Simulation summary

[r2SCAN+rVV10] Na₃Pb₂Cl₇ (sodium lead chloride) (space group #8): formation energy = -1.8 eV per atom
[r2SCAN meta-GGA] Cs₂BiTaO₆ (cesium bismuth tantalum oxide) (space group #225): formation energy = -1.9 eV per atom
[PET-OMAD-S (machine-learned potential)] Mg2ZnTe3 (space group I-4m2): formation energy = -0.7 eV per atom
[r2SCAN meta-GGA] Ni₂AsO₆ (space group #149): formation energy = -1.0 eV per atom
[DFT-LDA] Ga2NP (space group P-4m2): formation energy = -0.4 eV per atom
[optB86b-vdW] ZnTl₂Se₂S₂ (space group #5): formation energy = -0.3 eV per atom
[r2SCAN meta-GGA] Sc₄CuSb₄ (scandium copper antimonide) (space group #215): formation energy = -1.0 eV per atom
[r2SCAN+rVV10] CdLiPS₄ (space group #82): formation energy = -0.7 eV per atom
[r2SCAN meta-GGA] NaTl-type CdLi (space group #227): formation energy = -0.3 eV per atom
[WC] Si₃C (space group #160) (remark: doubtful: it includes the strain energy of another functional's geometry): formation energy = 0.3 eV per atom
[r2SCAN meta-GGA] Ba-Ni-Pd-Ag compound Ba₂Ni₃Pd₁₂Ag₂ (space group #166), spin-restricted: formation energy = -0.2 eV per atom
[r2SCAN meta-GGA] Na2HgS2 (space group C2/m): formation energy = -0.9 eV per atom
[PET-OMAD-S (machine-learned potential)] monoclinic digallium trisulfide: formation energy = -0.7 eV per atom [measured: formation enthalpy = -122.8 kcal/mol (298 K)]
[r2SCAN+rVV10] InRb₄P₂I (space group #166): formation energy = -0.7 eV per atom
[DFT (PBEsol)] Hf₂ZrC₃ (hafnium zirconium carbide) (space group #164): formation energy = -1.0 eV per atom
[r2SCAN+U] GeVBr₂Cl₂ (space group #24): formation energy = -1.0 eV per atom